DFT results

r2SCAN+rVV10 predicts that La2OSe2 [Cmc21, orthorhombic] has a ⟨V_Bader⟩(La) of 20.8 Å³, a ⟨V_Bader⟩(O) of 14.5 Å³ and a ⟨V_Bader⟩(Se) of 34.4 Å³.

r²SCAN predicts that Rh17Ge22 [I-42d, tetragonal] has a ⟨V_Bader⟩(Rh) of 17.1 Å³ and a ⟨V_Bader⟩(Ge) of 15.1 Å³.

r²SCAN gives SnZnAu4Mg2 [R-3m, rhombohedral] a ⟨V_Bader⟩(Mg) of 5.7 Å³, a ⟨V_Bader⟩(Au) of 24.9 Å³, a ⟨V_Bader⟩(Zn) of 12.2 Å³ and a ⟨V_Bader⟩(Sn) of 20.4 Å³.

r2SCAN+rVV10 predicts that PdLa4Te3 [Cmmm, orthorhombic] has a ⟨V_Bader⟩(La) of 24.5 Å³, a ⟨V_Bader⟩(Pd) of 36.3 Å³ and a ⟨V_Bader⟩(Te) of 42.0 Å³.

r²SCAN predicts that Na3Ag3HgF8 [R-3m] has a ⟨V_Bader⟩(Na) of 7.9 Å³, a ⟨V_Bader⟩(Ag) of 19.1 Å³, a ⟨V_Bader⟩(Hg) of 17.0 Å³ and a ⟨V_Bader⟩(F) of 14.9 Å³.

r2SCAN+rVV10 gives AgSb2 [P-3m1, trigonal] a ⟨V_Bader⟩(Ag) of 21.2 Å³ and a ⟨V_Bader⟩(Sb) of 27.1 Å³.

r2SCAN+rVV10 gives Ca2BaAs2 [P-3m1, trigonal] a ⟨V_Bader⟩(Ba) of 29.9 Å³, a ⟨V_Bader⟩(Ca) of 16.2 Å³ and a ⟨V_Bader⟩(As) of 50.0 Å³.

r²SCAN gives InNiLa3 [C2/m, monoclinic] a ⟨V_Bader⟩(La) of 28.1 Å³, a ⟨V_Bader⟩(Ni) of 25.1 Å³ and a ⟨V_Bader⟩(In) of 37.5 Å³.